r²SCAN run on orthorhombic intermetallic Sr₂In (Pnma, no. 62) finished: bulk elastic modulus = 22 GPa
PET-OMAD-S (machine-learned potential) run on tetragonal ordered Zn₀.₅Cd₀.₂₅Hg₀.₂₅Se (I-42m, no. 121) finished: bulk elastic modulus = 56 GPa
r²SCAN run on trigonal iron titanium sulfide FeTi₃S₆ (P-31c, no. 163) finished: bulk elastic modulus = 72 GPa
r²SCAN run on Ag2Au2Bi (C2/m) finished: bulk elastic modulus = 96 GPa
r²SCAN+U run on triclinic zinc manganese tantalum oxide Zn₂MnTaO₆ (P1, no. 1) finished: bulk elastic modulus = 179 GPa
BLYP, Reuss's bound, as under hydrostatic pressure run on otavite (cadmium carbonate) (R-3c, no. 167) finished: bulk elastic modulus = 79 GPa [lab value: bulk modulus = 97 GPa]
r²SCAN+U run on trigonal silver zinc iron fluoride AgZnFeF₆ (P-31c, no. 163) finished: bulk elastic modulus = 54 GPa
PBEsol run on tetragonal ordered RbNaSe₀.₅Te₀.₅ (P4mm, no. 99) finished: bulk elastic modulus = 19 GPa